Simulation summary

With DFT (r2SCAN), we obtain for the (112) surface of BaSr2AlO4F (I4/mcm) (ending in half a plane of Ba2Sr2O2 over 2 O, from the bulk band edges) a surface electron affinity χ of -2.30 eV.
Calculations on Ba2ZnF6 (311) (Cmce) (outermost layer half a layer of F, subsurface 2 F and 2 F, from the bulk band edges) with hybrid DFT (HSE06) yield a surface electron affinity χ of 1.25 eV.
With HISS, we obtain for sulfur substituting for chlorine (S(Cl)) in a sheet of InAlCl6 (substituted fraction x = 1/24) (remark: doubtful) an electron affinity χ of 5.59 eV.
With hybrid DFT (HSE06), we obtain for Rb2Mn3O4 (110) (C2/c) (outermost layer Rb, subsurface O, from the bulk band edges) a surface electron affinity χ of 0.15 eV.
With hybrid DFT (HSE06), we obtain for the (001) surface of Ca3VN3 (Cmcm) (ending in Ca3VN3 over Ca3VN3, from the bulk band edges) a surface electron affinity χ of 1.87 eV.
Calculations on the (20-1) surface of Li2O2 (C2/m) (ending in Li over O, from the bulk band edges) with hybrid DFT (HSE06) yield a surface electron affinity χ of 0.16 eV.
With hybrid DFT (HSE06), we obtain for Sr2CuInO3S (101) (P4/nmm) (outermost layer O, subsurface In, from the bulk band edges) a surface electron affinity χ of 2.10 eV.
Calculations on Ca2Sn3O8 (001) (C2/m) (outermost layer O, subsurface O and 2 Sn, from the bulk band edges) with hybrid DFT (HSE06) yield a surface electron affinity χ of 3.90 eV.
Calculations on CsVSSe2 (010) (P-1) (film thickness 6.6 Å) with r2SCAN+rVV10 yield a surface electron affinity χ of 4.13 eV.
Calculations on Ca7NbSi2N9 (101) (P21/m) (outermost layer N, subsurface Ca, from the bulk band edges) with hybrid DFT (HSE06) yield a surface electron affinity χ of 0.94 eV.
With HSE12s, we obtain for In2Al2NP3 (11-20) (P3m1) (film thickness 5.8 Å) a surface electron affinity χ of 4.04 eV.
Calculations on SrCaTe2 (10-17) (R-3m) (outermost layer half a layer of Ca, subsurface Te, from the bulk band edges) with hybrid DFT (HSE06) yield a surface electron affinity χ of 2.37 eV.
Calculations on SrPt2S4 (100) (P21/m) (outermost layer Sr, subsurface 2 S, from the bulk band edges) with hybrid DFT (HSE06) yield a surface electron affinity χ of 3.49 eV.
Calculations on the (010) surface of UCdO4 (Cmmm) (7.1 Å film) with HSEsol yield a surface electron affinity χ of 4.11 eV.
With DFT (r2SCAN), we obtain for ZnSiAsP (010) (Cc) (outermost layer ZnAs, subsurface SiP, from the bulk band edges) a surface electron affinity χ of 3.95 eV.
With hybrid DFT (HSE06), we obtain for bismuth diselenide (31-2) (C2/m) (outermost layer Se, subsurface Se, Se and Bi, from the bulk band edges) a surface electron affinity χ of 4.08 eV.
Calculations on Be2TeSe (100) (P-4m2) (outermost layer BeTe, subsurface BeSe, from the bulk band edges) with hybrid DFT (HSE06) yield a surface electron affinity χ of 3.35 eV.
With hybrid DFT (HSE06), we obtain for bismuth vanadate (001) (Pbcn) (outermost layer O, subsurface O and BiV, from the bulk band edges) a surface electron affinity χ of 4.51 eV.
Calculations on MgBeTe2 (101) (I-42d) (outermost layer half a layer of Te, subsurface Be, from the bulk band edges) with r2SCAN+rVV10 yield a surface electron affinity χ of 3.89 eV.
Calculations on Dy3CoAlS7 (10-10) (P63) (outermost layer S, subsurface S and Dy, from the bulk band edges) with DFT (r2SCAN) (remark: 4f levels left out) yield a surface electron affinity χ of 5.10 eV.
Calculations on lithium cobalt silicate (100) (Pna21) (outermost layer LiCoO2, subsurface SiO, from the bulk band edges) with r2SCAN+U yield a surface electron affinity χ of 1.61 eV.
With HISS, we obtain for lanthanum vanadate (100) (P4/nbm) (film thickness 5.7 Å) a surface electron affinity χ of 3.09 eV.
With r2SCAN+rVV10, we obtain for the (130) surface of BaYCuSe3 (Cmcm) (ending in Cu over Ba, from the bulk band edges) a surface electron affinity χ of 2.89 eV.
With DFT (r2SCAN), we obtain for BeAl2SiN4 (102) (I-42m) (outermost layer BeAl2SiN4, subsurface BeAl2SiN4, from the bulk band edges) a surface electron affinity χ of 2.59 eV.
With hybrid DFT (HSE06), we obtain for the (100) surface of Ba4Ti3O10 (I4/mmm) (ending in Ba4Ti3O10 over Ba4Ti3O10, from the bulk band edges) a surface electron affinity χ of 2.06 eV.
With r2SCAN+rVV10, we obtain for Sr3SiO (010) (Pnma) (outermost layer half a layer of Sr, subsurface O, from the bulk band edges) a surface electron affinity χ of 1.54 eV.
Calculations on a two-dimensional (2D) nanosheet of ZrS2Br2 (C2/m) (layer count 2) with HSE06+D3 yield a surface electron affinity χ of 4.30 eV.
With DFT (r2SCAN), we obtain for the (010) surface of SrCa3Sn2 (Pmc21) (ending in Ca over Sn, from the bulk band edges) a surface electron affinity χ of 2.39 eV.
Calculations on Ga8BiAs7 (100) (F-43m) (outermost layer half a layer of Ga, subsurface 4 As, 4 Ga and BiAs3, from the bulk band edges) with DFT (r2SCAN) yield a surface electron affinity χ of 4.36 eV.
Calculations on Ca2MgSb2 (100) (Cmc21) (outermost layer Ca2MgSb2, subsurface Ca2MgSb2, from the bulk band edges) with r2SCAN+rVV10 yield a surface electron affinity χ of 3.26 eV.
With hybrid DFT (HSE06), we obtain for RhSbO4 (101) (I41md) (outermost layer Sb, subsurface O, from the bulk band edges) a surface electron affinity χ of 2.96 eV.
With hybrid DFT (HSE06), we obtain for the (001) surface of RbH2I3O9 (P1) (ending in HO (out of HO2) over O, from the bulk band edges) a surface electron affinity χ of 3.19 eV.